Simulation summary

r²SCAN run on MoInO4 (space group P21/c) finished: unit cell volume = 144.7 Å³, number of formula units Z = 2
PBE run on GeSiC2 (space group I-42d) finished: unit cell volume (16 atoms) = 181.1 Å³, volume per atom = 11.32 Å³